{"formula": "Hf2N2S", "sg": "P-3m1", "case": "at 300 K", "xc": "r2SCAN", "lattice thermal conductivity [W/(m K)]": 14, "isotopically pure lattice thermal conductivity [W/(m K)]": 14, "lattice thermal conductivity in 100 nm grains [W/(m K)]": 8.5, "lattice thermal diffusivity [mm²/s]": 6.1, "isochoric heat capacity [MJ/(m³ K)]": 2.28, "heat capacity weighted anharmonic linewidth percent of frequency": 1.0}
{"formula": "Sn4SSe2Te", "sg": "P4/mmm, #123", "xc": "PBEsol", "shear modulus (Hill average) [GPa]": 29.03, "Young's modulus (Hill average) [GPa]": 73.88, "elastic constant C11 [GPa]": 91.01, "elastic constant C12 [GPa]": 58.87, "elastic constant C13 [GPa]": 10.71, "elastic constant C33 [GPa]": 144.4}
{"formula": "La4Ni3O10", "sg": "I4/mmm", "case": "O 1s core level", "xc": "r2SCAN+U", "binding energy from the Fermi level [eV]": 528.41}
{"formula": "CaCl2·2H2O", "sg": "Pbcn", "xc": "r2SCAN+rVV10 and r2SCAN", "strongest infrared line [cm-1]": 3609, "strongest infrared line's intensity [km/mol]": 1479, "total infrared intensity [km/mol]": 6250, "highest polar longitudinal frequency [cm-1]": 3660}
{"formula": "calcium copper sulfide (CaCu3S3)", "sg": "R-3, #148", "xc": "r2SCAN", "remark": "metallic, and in good metals electrons carry most of the heat", "bulk over shear modulus": 2.35, "longitudinal sound speed [km/s]": 5.05, "transverse sound speed [km/s]": 2.63, "mean sound speed [km/s]": 2.95, "Debye temperature [K]": 336, "minimum lattice thermal conductivity [W/(m K)]": 0.84}
{"formula": "ZnSbAsO6", "sg": "P-31c, #163", "xc": "r2SCAN", "highest polar longitudinal frequency [cm-1]": 739}
{"formula": "HfGeB2O6", "sg": "R-3, #148", "xc": "r2SCAN", "quadrupole coupling size (Hf) [MHz]": 564, "highest NQR line (Hf) [MHz]": 121, "field gradient Vzz (B) [×10²¹ V/m²]": 2.71, "field gradient's asymmetry (B)": 0.00, "quadrupole coupling size (B) [MHz]": 2.66, "highest NQR line (B) [MHz]": 1.33}
{"formula": "lithium nickel tungsten oxide (Li2NiW2O8)", "sg": "P-1, #2", "case": "T = 600 K", "xc": "r2SCAN+U", "cubic forces at classical thermal displacements percent of harmonic": 21, "four phonon percent of heat carrying phonons scattering": 12, "tunnelling percent of conductivity": 20}
{"formula": "sodium actinium fluoride (NaAcF4)", "sg": "P4/mmm, #123", "xc": "r2SCAN", "volume [Å³/atom]": 16.2}
{"formula": "nickel zinc germanide (Ni6Zn5Ge)", "sg": "Immm, #71", "xc": "r2SCAN", "formation energy [eV/atom]": -0.26}
{"formula": "V2MnTeO7", "sg": "P-1, #2", "case": "neutral O vacancy, Wyckoff position 2i (0.29, 0.73, 0.94), O-rich limit", "xc": "r2SCAN+U", "change of net moment [μB]": 0.0}
{"formula": "Am2MnO2Se2", "sg": "P-4m2, #115", "xc": "r2SCAN", "cohesive energy [eV/atom]": 4.94, "density [g/cm³]": 8.68, "formation energy with spin-orbit coupling [eV/atom]": -2.337}
{"formula": "intermetallic Ta5Co", "sg": "Cmmm, #65", "xc": "r2SCAN+rVV10", "volume [Å³/atom]": 16.7}
{"formula": "lithium peroxide", "sg": "P-62m, #189", "case": "electrons as charge carriers", "xc": "HSE06+SOC", "Seebeck coefficient at 300 K (doping 1e+18 per cm³) [μV/K]": -640, "Seebeck coefficient at 300 K (doping 1e+19 per cm³) [μV/K]": -442, "Seebeck coefficient at 300 K (doping 1e+20 per cm³) [μV/K]": -252, "Seebeck coefficient at 300 K (doping 1e+21 per cm³) [μV/K]": -102}
{"formula": "K2MgV3F12", "sg": "C2/m", "xc": "r2SCAN+U", "volume [Å³/atom]": 15.6}
{"formula": "La4CBiSb", "sg": "Cmcm", "xc": "r2SCAN+rVV10", "band centre from the Fermi level (filled shells, Bi 6s) [eV]": -11.00, "electrons per atom (filled shells, Bi 6p)": 3.7, "band centre from the Fermi level (filled shells, Bi 6p) [eV]": -2.54, "electrons per atom (filled shells, Sb 5s)": 1.5, "band centre from the Fermi level (filled shells, Sb 5s) [eV]": -9.37, "electrons per atom (filled shells, Sb 5p)": 3.8}
{"formula": "intermetallic ZrZn3", "sg": "Pm-3m, #221", "case": "spin-orbit: if heavy", "xc": "isotropic Eliashberg theory in r2SCAN", "superconducting temperature by isotropic Eliashberg theory in r2SCAN, with any correction for spin-orbit coupling [K]": 2.1}
{"formula": "MnNi5Si", "sg": "P4/mmm", "xc": "r2SCAN", "mean Bader charge (Mn) [e]": 0.70, "mean Bader charge (Ni) [e]": -0.27, "mean Bader charge (Si) [e]": 0.67}
{"formula": "scandium nickel silicide (ScNiSi)", "sg": "Pnma, #62", "xc": "r2SCAN", "elastic constant (C11) [GPa]": 234, "elastic constant (C12) [GPa]": 68.9, "elastic constant (C13) [GPa]": 87.0, "elastic constant (C22) [GPa]": 268, "elastic constant (C23) [GPa]": 118, "elastic constant (C33) [GPa]": 238}
{"formula": "CaMnO2Br", "sg": "C2/m", "xc": "r2SCAN+U", "hole mass (along b) [m_e]": 2.5, "hole mass (along [101]) [m_e]": 5.2}
{"formula": "Sc6WTe2", "sg": "P-62m", "xc": "r2SCAN", "colour CIELAB (L*)": 77, "colour CIELAB (a*)": 7, "colour CIELAB (b*)": 6, "colour CIELAB (C*)": 9}
{"formula": "VIrCoGa", "sg": "F-43m", "xc": "SevenNet-l3i5 (machine-learned potential)", "lowest optical phonon at the zone centre (negative if imaginary) [cm⁻¹]": -53.68}
{"formula": "thallium plutonium titanium sulfide (Tl3Pu3TiS8)", "sg": "R-3m, #166", "xc": "r2SCAN+rVV10", "sizes of spin moments (with spin-orbit coupling, Pu) [μB]": 4.47, "sizes of spin moments (with spin-orbit coupling, Ti) [μB]": 0.18}
{"formula": "TaMgNdCaO6", "sg": "Pc, #7", "case": "temperature: 300", "xc": "r2SCAN", "lattice thermal conductivity in its best direction at 300 K by the Boltzmann equation in r2SCAN [W/(m K)]": 4.11, "mean lattice thermal conductivity with one isotope of each element at 300 K by the Boltzmann equation in r2SCAN [W/(m K)]": 3.75, "share of the heat-carrying phonons' scattering that is by four-phonon collisions at 300 K by the Boltzmann equation in r2SCAN [%]": 5.4, "free path beyond which half of the heat is carried at 300 K by the Boltzmann equation in r2SCAN [nm]": 53.7, "lattice thermal conductivity along a at 300 K by the Boltzmann equation in r2SCAN [W/(m K)]": 3.95, "lattice thermal conductivity along b at 300 K by the Boltzmann equation in r2SCAN [W/(m K)]": 3.27}
{"formula": "intermetallic Sc4AuGa3", "sg": "Pmm2, #25", "xc": "r2SCAN", "remark": "metallic, and in good metals electrons carry most of the heat", "bulk over shear modulus": 2.16, "longitudinal sound speed [km/s]": 4.75, "transverse sound speed [km/s]": 2.54, "mean sound speed [km/s]": 2.84, "Debye temperature [K]": 313, "minimum lattice thermal conductivity [W/(m K)]": 0.75}
{"formula": "potassium cerium scandium selenide (K2CeScSe4)", "sg": "P2/m, #10", "xc": "r2SCAN+rVV10 shifted to the HSE06 gap", "calculated onset above band gap [eV]": 0.18, "onset of direct absorption at 10 per μm [eV]": 4.74, "direct absorption at 589 nm [per μm]": 0.00, "efficiency of an ideal solar cell 0.5 μm thick by direct absorption [%]": 7.4}
{"formula": "intermetallic Hf6RuRh", "sg": "I4/mmm, #139", "xc": "r2SCAN+SOC", "formation energy [eV/atom]": -0.41}
{"formula": "C12H12NaO12Y", "sg": "C2221, #20", "xc": "r2SCAN+rVV10 shifted to the HSE06 gap", "refractive index at 589 nm (along a)": 1.73, "refractive index at 589 nm (along b)": 1.82, "refractive index at 589 nm (along c)": 1.58}
{"formula": "SnGeS3", "sg": "P21/c", "case": "sheet, 1 layer", "xc": "rev-vdW-DF2", "cleavage energy [J/m2]": 0.34}
{"formula": "GdP5", "sg": "P21/m", "xc": "r2SCAN", "mean on site force constant (Gd) [N/m]": 123, "mean on site force constant (P) [N/m]": 198}
{"formula": "titanium tungsten carbide (Ti4WC5)", "sg": "R-3m, #166", "xc": "r2SCAN", "states at Fermi level with spin-orbit coupling [per eV per atom]": 0.20, "cohesive energy with spin-orbit coupling [eV/atom]": 7.22}
{"formula": "In2Sr3Ge3O12 garnet", "case": "T = 600 K", "xc": "r2SCAN", "lattice thermal conductivity [W/(m K)]": 3.4, "isotopically pure lattice thermal conductivity [W/(m K)]": 3.6, "lattice thermal conductivity in 100 nm grains [W/(m K)]": 2.7, "lattice thermal diffusivity [mm²/s]": 1.2, "isochoric heat capacity [MJ/(m³ K)]": 2.86, "heat capacity weighted anharmonic linewidth percent of frequency": 3.1}